DFT results

monoclinic N<sub>6</sub>Ti<sub>5</sub>V (#12)
functional: HSE06
theoretical E<sub>gap</sub>: 0.00 eV